Simulation summary

Within r²SCAN+rVV10, rhombohedral GeMg18S6Se13 (R-3, No. 148) is found to have a conventional cell volume (hexagonal axes) of 2226 Å³ and a number of atoms in the cell of 114.